r²SCAN gives Ga1 La2 Pd6 Si1 [Pmmn] a La 5d contribution to N(E$_{F}$) in states per eV per La atom of 0.54, a La 4f contribution to N(E$_{F}$) in states per eV per La atom of 0.061, a Pd 4d contribution to N(E$_{F}$) in states per eV per Pd atom of 0.24, a Ga 4s contribution to N(E$_{F}$) in states per eV per Ga atom of 0.034, a Ga 4p contribution to N(E$_{F}$) in states per eV per Ga atom of 0.71 and a Si 3p contribution to N(E$_{F}$) in states per eV per Si atom of 0.72.
r²SCAN predicts that TiTa3Mn2 [P4/mmm] has a Ti 3d contribution to N(E$_{F}$) in states per eV per Ti atom of 0.84, a Ta 5d contribution to N(E$_{F}$) in states per eV per Ta atom of 0.43 and a Mn 3d contribution to N(E$_{F}$) in states per eV per Mn atom of 0.32.
r²SCAN predicts that Sc2MoRh5B2 [P4/mbm] has a Sc 3d contribution to N(E$_{F}$) in states per eV per Sc atom of 0.23, a Mo 4d contribution to N(E$_{F}$) in states per eV per Mo atom of 1.72, a Rh 4d contribution to N(E$_{F}$) in states per eV per Rh atom of 0.67 and a B 2p contribution to N(E$_{F}$) in states per eV per B atom of 0.19.
r²SCAN gives Ga4 Mg1 [Imma] a Ga 4s contribution to N(E$_{F}$) in states per eV per Ga atom of 0.10 and a Ga 4p contribution to N(E$_{F}$) in states per eV per Ga atom of 0.32.
r²SCAN predicts that Ni3 Y1 Zn9 [C2/m] has an Y 4d contribution to N(E$_{F}$) in states per eV per Y atom of 1.24, a Ni 3d contribution to N(E$_{F}$) in states per eV per Ni atom of 0.50 and a Zn 3d contribution to N(E$_{F}$) in states per eV per Zn atom of 0.011.
r²SCAN gives Ra4Au3 [C2/m] a Ra 6d contribution to N(E$_{F}$) in states per eV per Ra atom of 0.60 and an Au 5d contribution to N(E$_{F}$) in states per eV per Au atom of 0.018.
r2SCAN+U gives Ag4 F10 Pu1 [I4/m] an Ag 4d contribution to N(E$_{F}$) in states per eV per Ag atom of 1.18, a Pu 6d contribution to N(E$_{F}$) in states per eV per Pu atom of 0.020, a Pu 5f contribution to N(E$_{F}$) in states per eV per Pu atom of 0.11 and a F 2p contribution to N(E$_{F}$) in states per eV per F atom of 0.21.
r²SCAN gives SrIr5Zn7 [Imm2] a Sr 4d contribution to N(E$_{F}$) in states per eV per Sr atom of 0.35, an Ir 5d contribution to N(E$_{F}$) in states per eV per Ir atom of 0.72 and a Zn 3d contribution to N(E$_{F}$) in states per eV per Zn atom of 0.016.
r2SCAN+rVV10 predicts that Nb2 Se6 Ta1 [C2/m] has a Ta 5d contribution to N(E$_{F}$) in states per eV per Ta atom of 0.59, a Nb 4d contribution to N(E$_{F}$) in states per eV per Nb atom of 1.01 and a Se 4p contribution to N(E$_{F}$) in states per eV per Se atom of 0.17.
r2SCAN+rVV10 gives Am1 Cs1 Se2 [R$\bar{3}$m] an Am 6d contribution to N(E$_{F}$) in states per eV per Am atom of 0.062, an Am 5f contribution to N(E$_{F}$) in states per eV per Am atom of 1.87 and a Se 4p contribution to N(E$_{F}$) in states per eV per Se atom of 0.31.
r²SCAN predicts that Al3 Au4 Ge1 Sr2 [P$\bar{4}$m2] has a Sr 4d contribution to N(E$_{F}$) in states per eV per Sr atom of 0.44, an Au 5d contribution to N(E$_{F}$) in states per eV per Au atom of 0.087, an Al 3p contribution to N(E$_{F}$) in states per eV per Al atom of 0.49, a Ge 4s contribution to N(E$_{F}$) in states per eV per Ge atom of 0.051 and a Ge 4p contribution to N(E$_{F}$) in states per eV per Ge atom of 0.27.
r²SCAN predicts that Cu2 Ni1 Sc8 [C2/m] has a Sc 3d contribution to N(E$_{F}$) in states per eV per Sc atom of 0.58, a Ni 3d contribution to N(E$_{F}$) in states per eV per Ni atom of 0.35 and a Cu 3d contribution to N(E$_{F}$) in states per eV per Cu atom of 0.060.
r²SCAN predicts that Ag2 Sr1 Y1 [Amm2] has a Sr 4d contribution to N(E$_{F}$) in states per eV per Sr atom of 0.57, an Y 4d contribution to N(E$_{F}$) in states per eV per Y atom of 1.08 and an Ag 4d contribution to N(E$_{F}$) in states per eV per Ag atom of 0.029.
r²SCAN gives Ge1 V1 Y1 [P4/nmm] an Y 4d contribution to N(E$_{F}$) in states per eV per Y atom of 0.32, a V 3d contribution to N(E$_{F}$) in states per eV per V atom of 0.75, a Ge 4s contribution to N(E$_{F}$) in states per eV per Ge atom of 0.003 and a Ge 4p contribution to N(E$_{F}$) in states per eV per Ge atom of 0.045.
r²SCAN gives Dy3 S7 Sc2 [C2/m] a Dy 5d contribution to N(E$_{F}$) in states per eV per Dy atom of 0.18, a Sc 3d contribution to N(E$_{F}$) in states per eV per Sc atom of 0.31 and a S 3p contribution to N(E$_{F}$) in states per eV per S atom of 0.019.
r²SCAN gives LaPdGa3Ge [I4mm] a Ge 4p contribution to N(E$_{F}$) in states per eV per Ge atom of 0.30.
r²SCAN predicts that Ba5Sr [Cm] has a Ba 5d contribution to N(E$_{F}$) in states per eV per Ba atom of 0.32 and a Sr 4d contribution to N(E$_{F}$) in states per eV per Sr atom of 0.22.
r²SCAN predicts that Co2 Ga2 La1 [I4/mmm] has a La 5d contribution to N(E$_{F}$) in states per eV per La atom of 0.67, a La 4f contribution to N(E$_{F}$) in states per eV per La atom of 0.077, a Co 3d contribution to N(E$_{F}$) in states per eV per Co atom of 0.63, a Ga 4s contribution to N(E$_{F}$) in states per eV per Ga atom of 0.053 and a Ga 4p contribution to N(E$_{F}$) in states per eV per Ga atom of 0.31.
r²SCAN gives Ag2 Ba3 Pd2 Zn4 [P$\bar{3}$m1] a Ba 5d contribution to N(E$_{F}$) in states per eV per Ba atom of 0.49, a Pd 4d contribution to N(E$_{F}$) in states per eV per Pd atom of 0.090, an Ag 4d contribution to N(E$_{F}$) in states per eV per Ag atom of 0.023 and a Zn 3d contribution to N(E$_{F}$) in states per eV per Zn atom of 0.003.
r²SCAN gives Ca2 Mg1 Pd2 [Immm] a Ca 3d contribution to N(E$_{F}$) in states per eV per Ca atom of 0.37 and a Pd 4d contribution to N(E$_{F}$) in states per eV per Pd atom of 0.099.
r²SCAN predicts that Al7 Ge4 Ir1 Y2 [P$\bar{4}$2$_{1}$m] has an Y 4d contribution to N(E$_{F}$) in states per eV per Y atom of 0.20, an Ir 5d contribution to N(E$_{F}$) in states per eV per Ir atom of 0.089, an Al 3p contribution to N(E$_{F}$) in states per eV per Al atom of 0.16, a Ge 4s contribution to N(E$_{F}$) in states per eV per Ge atom of 0.022 and a Ge 4p contribution to N(E$_{F}$) in states per eV per Ge atom of 0.14.
r²SCAN predicts that Ge1 Li1 Mg1 Pt1 [F$\bar{4}$3m] has a Pt 5d contribution to N(E$_{F}$) in states per eV per Pt atom of 0.25, a Ge 4s contribution to N(E$_{F}$) in states per eV per Ge atom of 0.059 and a Ge 4p contribution to N(E$_{F}$) in states per eV per Ge atom of 0.58.
r²SCAN predicts that Ba2 P1 Pt6 Sn1 [C2/m] has a Ba 5d contribution to N(E$_{F}$) in states per eV per Ba atom of 0.20, a Pt 5d contribution to N(E$_{F}$) in states per eV per Pt atom of 0.23, a Sn 5s contribution to N(E$_{F}$) in states per eV per Sn atom of 0.027, a Sn 5p contribution to N(E$_{F}$) in states per eV per Sn atom of 0.44 and a P 3p contribution to N(E$_{F}$) in states per eV per P atom of 0.23.
r²SCAN predicts that Co3 Ge1 Ta2 [P6$_{3}$/mmc] has a Ta 5d contribution to N(E$_{F}$) in states per eV per Ta atom of 1.01, a Co 3d contribution to N(E$_{F}$) in states per eV per Co atom of 0.92, a Ge 4s contribution to N(E$_{F}$) in states per eV per Ge atom of 0.022 and a Ge 4p contribution to N(E$_{F}$) in states per eV per Ge atom of 0.14.
r²SCAN gives Cu1 Ti5 Zn2 [I4/mmm] a Ti 3d contribution to N(E$_{F}$) in states per eV per Ti atom of 0.82, a Cu 3d contribution to N(E$_{F}$) in states per eV per Cu atom of 0.13 and a Zn 3d contribution to N(E$_{F}$) in states per eV per Zn atom of 0.014.
r2SCAN+rVV10 predicts that Cu1 Se4 Sr1 Th1 [P2$_{1}$/m] has a Sr 4d contribution to N(E$_{F}$) in states per eV per Sr atom of 0.006, a Cu 3d contribution to N(E$_{F}$) in states per eV per Cu atom of 0.064, a Th 6d contribution to N(E$_{F}$) in states per eV per Th atom of 0.017, a Th 5f contribution to N(E$_{F}$) in states per eV per Th atom of 0.047 and a Se 4p contribution to N(E$_{F}$) in states per eV per Se atom of 0.093.
r²SCAN gives Bi2 Pd9 Zn1 [P4/mmm] a Pd 4d contribution to N(E$_{F}$) in states per eV per Pd atom of 0.32, a Zn 3d contribution to N(E$_{F}$) in states per eV per Zn atom of 0.003, a Bi 6s contribution to N(E$_{F}$) in states per eV per Bi atom of 0.007 and a Bi 6p contribution to N(E$_{F}$) in states per eV per Bi atom of 0.11.
r²SCAN gives Al3 Sr2 Zn1 [Cm] a Sr 4d contribution to N(E$_{F}$) in states per eV per Sr atom of 0.40, a Zn 3d contribution to N(E$_{F}$) in states per eV per Zn atom of 0.009 and an Al 3p contribution to N(E$_{F}$) in states per eV per Al atom of 0.37.
r²SCAN predicts that In3 La1 Ni1 [I4mm] has a La 5d contribution to N(E$_{F}$) in states per eV per La atom of 0.77, a La 4f contribution to N(E$_{F}$) in states per eV per La atom of 0.097, a Ni 3d contribution to N(E$_{F}$) in states per eV per Ni atom of 0.49, an In 5s contribution to N(E$_{F}$) in states per eV per In atom of 0.040 and an In 5p contribution to N(E$_{F}$) in states per eV per In atom of 0.29.
r²SCAN gives Ni3 S2 Tl2 [R$\bar{3}$m] a Ni 3d contribution to N(E$_{F}$) in states per eV per Ni atom of 0.79, a Tl 6s contribution to N(E$_{F}$) in states per eV per Tl atom of 0.20, a Tl 6p contribution to N(E$_{F}$) in states per eV per Tl atom of 0.15 and a S 3p contribution to N(E$_{F}$) in states per eV per S atom of 0.30.
r²SCAN predicts that Fe4 V1 Zr1 [F$\bar{4}$3m] has a Zr 4d contribution to N(E$_{F}$) in states per eV per Zr atom of 0.91, a V 3d contribution to N(E$_{F}$) in states per eV per V atom of 1.51 and a Fe 3d contribution to N(E$_{F}$) in states per eV per Fe atom of 0.71.
r²SCAN gives Ba3 Ga4 Zn4 [Immm] a Ba 5d contribution to N(E$_{F}$) in states per eV per Ba atom of 0.80, a Zn 3d contribution to N(E$_{F}$) in states per eV per Zn atom of 0.014, a Ga 4s contribution to N(E$_{F}$) in states per eV per Ga atom of 0.029 and a Ga 4p contribution to N(E$_{F}$) in states per eV per Ga atom of 0.95.